Calculated properties

tetragonal Al2YZr2 (P4/mbm) was studied in r²SCAN, where its bare plasma frequency ω_pl equals 3.73 eV, its RMS Fermi velocity equals 3.87 ×10⁵ m/s, its bulk resistivity × electron mean free path equals 14.5 ×10⁻¹⁶ Ω m², its ħω_p,min equals 2.49 eV, its maximum plasma frequency equals 5.42 eV and its ρ × λ (best axis) equals 7.68 ×10⁻¹⁶ Ω m².

tetragonal FeLaP2Rh (I-4m2) was studied in r²SCAN (remark: metallic, and in good metals electrons carry most of the heat), where its bulk-to-shear modulus ratio equals 2.58, its longitudinal sound velocity equals 4.75 km s⁻¹, its transverse elastic wave velocity v_t equals 2.40 km s⁻¹, its v_m equals 2.69 km s⁻¹, its Debye temperature θ_D equals 310 K and its minimum lattice thermal conductivity equals 0.79 W/m·K.

Within r²SCAN, monoclinic As2GdNaO7 (C2) is found to have a saturation magnetic polarisation J_s of 0.50 T.

Within r²SCAN, tetragonal Pd2ZnZr3 (P4mm) is found to have a density of states at the Fermi level of 0.60 per eV per atom.

orthorhombic Bi2CaO10P2 (Fdd2) was studied in r2SCAN shifted to the HSE06 gap, where its direct absorption edge (α = 1 μm⁻¹) equals 3.12 eV, its theoretical energy difference ΔE (absorption onset minus band gap) equals 0.01 eV, its direct absorption edge (α = 10 μm⁻¹) equals 3.61 eV, its direct-transition absorption coefficient α(589 nm) equals 0.00 per μm and its η_max of an ideal 0.5 μm thick solar cell (direct transitions only) equals 3.3 %.

Within r2SCAN+U, delafossite CoCuO2 (R-3m) (at 300 K) is found to have a median mean free path Λ of thermal energy carriers of 150 nm, a median group velocity v_g of the heat carriers of 4.2 km s⁻¹ and a median heat-carrier lifetime of 30 ps.

Within r2SCAN+rVV10, a-Si23.6Y11.6O64.7 (remark: a learned potential made the glass) is found to have a ρ of 3.386 g cm⁻³, an E-modulus of 84.445 GPa, an average coordination number of the cations of 4.792, an average bond distance of 1.929 Å and a formation energy E_f of -3.255 eV per atom.

Within PBE0, orthorhombic CaNb2O4 (Pbcm) is found to have a theoretical E_g of 2.8 eV.

Within HSE, CaAgPdF6 (C2/c) is found to have a theoretical E_g of 1.8 eV.

monoclinic GaI4KNa2 (P2/m) was studied in HSE, where its theoretical direct gap E_g^dir equals 3.69 eV, its theoretical SOC-corrected band gap equals 3.55 eV and its theoretical direct band gap with SOC equals 3.59 eV.

monoclinic Ag2Bi2In (P21/m) was studied in HSE, where its theoretical SOC-corrected band gap equals 0.00 eV.

Within r2SCAN+U+rVV10, monoclinic NH4Ni(HCO2)Cl2 (C2/c) (remark: without LO-TO splitting) is found to have a highest optical phonon frequency at Γ of 3406 1/cm.

orthorhombic Ca3PdPt2 (Cmmm) was studied in r²SCAN, where its elastic stiffness C11 equals 113 GPa, its elastic stiffness C12 equals 43.1 GPa, its elastic stiffness C13 equals 62.5 GPa, its elastic stiffness C22 equals 111 GPa, its elastic stiffness C23 equals 62.6 GPa and its elastic stiffness C33 equals 95.6 GPa.

Within DFT-LDA, tetragonal MgSiZr2 (P4/mmm) (on the lattice of MgZr2Ga) is found to have a DOS near E_F (about ±0.2 eV) of 0.864 states/eV per atom and a mean Fermi speed of 3.663 10⁵ m/s.

Within r²SCAN, monoclinic CsEuF6Rb2 (C2/m) is found to have a splitting between the top valence band and the next same-spin band of 0.00 eV and a depth of the opposite-spin valence-band top below the VBM of 1.87 eV.

Within r²SCAN, rhombohedral CrIn3Mg2S8 (R-3m) is found to have a shear modulus μ of 30.0 GPa, an E-modulus of 79.5 GPa, a Poisson ratio (ν) of 0.32, a mass density of 3.86 g cm⁻³, a bulk modulus under hydrostatic loading of 75.2 GPa and an elastic anisotropy index Aᵁ of 0.97.